Ag₈In₈OTe₇Se₈ (C2) / r²SCAN, harmonic / ratio of the lowest phonon gap's upper edge to its lower (1 if there is no gap) by r2SCAN 1.14 / zero-point energy by r2SCAN 21.7 meV per atom / vibrational entropy at 298 K by r2SCAN 1459 J/(mol K)
CaMgZn (Cmcm) / DFT-r2SCAN / energy above hull 32 meV/atom / cohesive energy 1.95 eV/atom / states at Fermi level 0.65 per eV per atom / unenhanced Sommerfeld coefficient 4.62 mJ/(mol K²) / density 2.93 g/cm³
MgTa2Ru5B2 (P4/mbm) / DFT-r2SCAN / energy above hull 23 meV/atom / cohesive energy 6.60 eV/atom / states at Fermi level 0.51 per eV per atom / unenhanced Sommerfeld coefficient 12.1 mJ/(mol K²) / density 11.72 g/cm³ / formation energy with spin-orbit coupling -0.455 eV/atom
BaAgIn₂Ge (Imm2) / DFT-r2SCAN / energy above hull 38 meV/atom / cohesive energy 3.14 eV/atom / states at Fermi level 0.26 per eV per atom / unenhanced Sommerfeld coefficient 3.05 mJ/(mol K²) / density 6.91 g/cm³
Ti₆Ga₂N (Fm3̄m) / PBEsol+DMFT / electronic heat capacity coefficient γ 42.489 mJ/(mol K²)
Y₃Pt₂Si₂ (Cmcm) / DFT-r2SCAN / energy above hull 7 meV/atom / cohesive energy 5.91 eV/atom / states at Fermi level 0.57 per eV per atom / unenhanced Sommerfeld coefficient 9.31 mJ/(mol K²) / density 8.27 g/cm³ / formation energy with spin-orbit coupling -1.185 eV/atom
Hf₄MnCu (P4/mmm), -0.5% uniaxial strain along [100] / PBEsol+DMFT / electronic heat capacity coefficient γ 31.740 mJ/(mol K²)
Tl₂MnF₅·H₂O (Cmcm) / r²SCAN+U+rVV10 / vibrational entropy (50 K) 57 J/(mol K) / vibrational entropy (100 K) 128 J/(mol K) / vibrational entropy (200 K) 238 J/(mol K) / vibrational entropy (298 K) 317 J/(mol K) / vibrational entropy (600 K) 476 J/(mol K) / vibrational entropy (1000 K) 603 J/(mol K)
Ba₇In₃O₂ (Cmmm) / DFT-r2SCAN / energy above hull 7 meV/atom / cohesive energy 3.52 eV/atom / states at Fermi level 0.54 per eV per atom / unenhanced Sommerfeld coefficient 15.2 mJ/(mol K²) / density 5.52 g/cm³
Cs₃TaSe₄ (Pnma) / r²SCAN+rVV10 / isochoric heat capacity (50 K) 120.8 J/(mol K) / isochoric heat capacity (100 K) 161.6 J/(mol K) / isochoric heat capacity (200 K) 186.4 J/(mol K) / isochoric heat capacity (298 K) 192.8 J/(mol K) / isochoric heat capacity (600 K) 197.6 J/(mol K) / isochoric heat capacity (1000 K) 199.2 J/(mol K)
Ba₂Sb (Pnma) / r²SCAN+rVV10 / energy above hull 26 meV/atom / cohesive energy 3.51 eV/atom / states at Fermi level 0.08 per eV per atom / unenhanced Sommerfeld coefficient 0.57 mJ/(mol K²) / density 5.28 g/cm³ / formation energy with spin-orbit coupling -1.098 eV/atom; vs expt.: Ba2Sb (La2Sb type, I4/mmm): density 5.23 g/cm³ (X-ray diffraction)
TiV₂B (Cmcm) / DFT-r2SCAN / energy above hull 96 meV/atom / cohesive energy 5.46 eV/atom / states at Fermi level 0.84 per eV per atom / unenhanced Sommerfeld coefficient 7.88 mJ/(mol K²) / density 5.47 g/cm³
VRh₂Cu (P4/mmm) / DFT-r2SCAN / energy above hull 51 meV/atom / cohesive energy 5.14 eV/atom / states at Fermi level 0.50 per eV per atom / unenhanced Sommerfeld coefficient 4.76 mJ/(mol K²) / density 10.26 g/cm³
K₂Sc₂SnS₆ (C2/m) / r²SCAN+rVV10 / isochoric heat capacity (50 K) 60 J/(mol K) / isochoric heat capacity (100 K) 148 J/(mol K) / isochoric heat capacity (200 K) 228 J/(mol K) / isochoric heat capacity (298 K) 252 J/(mol K) / isochoric heat capacity (600 K) 268 J/(mol K) / isochoric heat capacity (1000 K) 272 J/(mol K)
Y₅Sn₃Se (P6₃/mcm) / DFT-r2SCAN / energy above hull 0.0 meV/atom / cohesive energy 4.86 eV/atom / states at Fermi level 0.52 per eV per atom / unenhanced Sommerfeld coefficient 10.98 mJ/(mol K²) / density 6.03 g/cm³ / formation energy with spin-orbit coupling -1.200 eV/atom
K₆MnF₁₂ (R3̄) / r²SCAN+U / energy above hull 68 meV/atom / states at Fermi level 0.62 per eV per atom / unenhanced Sommerfeld coefficient 27.7 mJ/(mol K²) / density 2.46 g/cm³